| Formula | Symmetry | Theory | Result |
|---|---|---|---|
| ZrTi2MoZn2 | Cmmm | AM05 | volume of the unit cell (12 atoms) 193.5 Å³; volume per atom 16.13 Å³ |
| orthorhombic InS | - | PET-MAD-S 1.6 (machine-learned potential) | unit cell volume 198.0 Å³; number of formula units Z 4 |